| Crystal | Space group | Theory | Remark | Net magnetic moment [μB/formula unit] |
|---|---|---|---|---|
| TiNb2O6 | P321 | r²SCAN | - | 2.00 |
| tetragonal NbNi₁₂Zn₃ | P4/mmm, no. 123 | r²SCAN | - | 3.75 |
| tetragonal Ce₂Pd₄CuGa₃ | P4̄m2, no. 115 | r²SCAN | doubtful: the cells may be in different spin or electronic states, so their differences needn't come from the stated change; another spin order may be lower | 2.07 |
| trigonal Fe₆SnGe₂Si₃ | P3m1, no. 156 | r2SCAN+rVV10 | another spin order may be lower | 10.88 |
| LiScGe2O6 | P21/c | r²SCAN | - | 0.00 |
| hexagonal La₂Be₂GeSi | P6̄m2, no. 187 | r²SCAN | - | 1.13 |
| tetragonal Nd₂FeNiO₆ | P4/mmm, no. 123 | GGA-PBEsol | another spin order may be lower | 9.76 |
| monoclinic MoMn₃AlAs₄ | P2₁/m, no. 11 | r2SCAN+rVV10 | the magnetic order is undecided | 9.51 |
| triclinic Na₆GaNb₃Si₆O₂₄ | P1, no. 1 | r²SCAN | - | 0.00 |
| tetragonal CsMg₄Bi₃ | P4/mmm, no. 123 | r2SCAN+rVV10 | - | 0.00 |
| monoclinic Mn₂Au₃Si | P2₁/m, no. 11 | r²SCAN | - | 0.02 |
| hexagonal MgNi₆Ge₆ | P6/mmm, no. 191 | r²SCAN | - | 0.00 |